| compound | space group | method | DOS at E$_F$ [per eV per atom] |
|---|---|---|---|
| LiRhCd$_2$ | #225 | r²SCAN | 0.33 |
| Cu3Au12In | P4/mmm | r²SCAN | 0.31 |
| ScNiRuAl | F-43m | r²SCAN | 0.17 |
| Ba$_2$RhPtGa | #129 | r²SCAN | 0.49 |
| BaRh$_2$In$_9$ | #191 | r²SCAN | 0.17 |
| CaMg$_{14}$Co | #6 | r²SCAN | 0.39 |
| Mn$_5$FeGe$_3$ | #193 | r²SCAN | 0.59 |
| SrAg$_5$Al$_2$ | #71 | r²SCAN | 0.41 |
| ZrIrSi | #62 | r²SCAN | 0.56 |
| MgCo6As2P2 | Amm2 | r²SCAN | 0.43 |
| Sc$_6$Zn$_{23}$Si | #225 | r²SCAN | 0.31 |
| HfWAl$_6$ | #123 | r²SCAN | 0.32 |
| Y4GaSbN | Cmcm | r²SCAN | 0.57 |
| Y4IrPd3 | P4/mmm | r²SCAN | 0.55 |
| La$_8$Au$_2$In | #12 | r²SCAN | 0.83 |
| V$_2$Rh$_2$Pd | #127 | r²SCAN | 0.71 |
| Yb$_4$As$_3$ | #220 | r²SCAN | 2.10 |
| Ti$_4$CSb | #15 | r²SCAN | 0.68 |
| SrPd2Zn3 | P6/mmm | r²SCAN | 0.42 |
| Ni3Pd2AuSe8 | R3m | r²SCAN | 0.43 |
| AgTeSe$_2$ | #123 | r2SCAN+rVV10 | 0.47 |
| fluorite-type NbH2 | Fm-3m | r²SCAN | 0.31 |
| Sr$_5$In$_2$Ge | #140 | r²SCAN | 0.72 |
| YZrIr$_4$ | #216 | r²SCAN | 0.63 |